First-principles data

NaAg5Cl6 [No. 12] by r2SCAN shifted to the HSE06 gap → direct-transition absorption onset at α = 1 × 10⁴ cm⁻¹ 4.35 eV, calculated absorption onset relative to the band gap 1.58 eV, direct-transition absorption onset at α = 10 × 10⁴ cm⁻¹ 4.77 eV, α at 589 nm (direct transitions only) 0.00 per μm, ideal solar cell efficiency η (thickness L = 0.5 μm, direct absorption) 0.2 %
FrKMnCl4 [No. 11] by r2SCAN+U+rVV10 shifted to the HSE06 gap → direct-transition absorption onset at α = 1 × 10⁴ cm⁻¹ 5.46 eV, calculated absorption onset relative to the band gap 0.26 eV, direct-transition absorption onset at α = 10 × 10⁴ cm⁻¹ 6.56 eV, α at 589 nm (direct transitions only) 0.00 per μm, ideal solar cell efficiency η (thickness L = 0.5 μm, direct absorption) 0.0 %